Sr2IrTaO6 (P21/c) was studied in r2SCAN, of the electrons alone, at long wavelengths, where its real part of the refractive index equals 2.393 and its Δn equals 0.007.
Within DFT-r2SCAN, LaSnSi (Cmcm) is found to have a bulk modulus B0 of 65 GPa.
Within DFT-r2SCAN, ytterbium dichloride (Pnnm) is found to have a position of the strongest Raman peak above 50 cm⁻¹ of 222 cm⁻¹, a scattering efficiency S of the strongest band at Raman shifts above 50 cm⁻¹ of 123.5 10⁻⁹ per cm and steradian, a combined scattering efficiency of all Raman peaks above 50 cm⁻¹ (longitudinal optical phonons omitted) of 420.1 10⁻⁹ per cm and steradian, an integrated intensity of the strongest Raman peak relative to the total above 50 cm⁻¹ (LO modes excluded) of 29 % and a highest zone-centre vibrational wavenumber excluding the longitudinal-optical (LO) shift of 253 cm⁻¹.
ErGa3 (Pm-3m) was studied in DFT-r2SCAN, where its calculated density equals 8.42 g/cm³, its energy relative to competing phases equals 14 meV atom⁻¹ and its density of states at the Fermi level equals 0.40 per eV per atom.
Within DFT-r2SCAN, monoclinic yttrium oxide hydroxide is found to have a calculated density of 4.58 g/cm³, an energy relative to competing phases of -25 meV atom⁻¹ and a cohesive energy Ec of 5.90 eV/atom.
Within r2SCAN+U+rVV10, BaVHO2 (Cmcm) is found to have a calculated density of 5.46 g/cm³ and an energy relative to competing phases of -13 meV atom⁻¹.
NH4HPI3 (P-1) was studied in r2SCAN+D4, where its calculated density equals 3.27 g/cm³.
Within DFT-HSE06, AgHgAlSe3 (C2221) is found to have a computed band gap of 1.93 eV.